Simulation summary

HSE06+SOC run on orthorhombic copper zinc silicon sulfide, p-type transport finished: Seebeck coefficient S at T = 900 K and doping concentration 1e+18 cm⁻³ = 705 uV/K, Seebeck coefficient S at T = 900 K and doping concentration 1e+19 cm⁻³ = 507 uV/K, Seebeck coefficient S at T = 900 K and doping concentration 1e+20 cm⁻³ = 315 uV/K, Seebeck coefficient S at T = 900 K and doping concentration 1e+21 cm⁻³ = 157 uV/K
r2SCAN+U run on MnFe₅P₆O₂₄ (space group P1, #1) finished: absolute difference between majority- and minority-spin VBM energies = 0.72 eV, opposite-spin conduction band edge above the CBM = 0.05 eV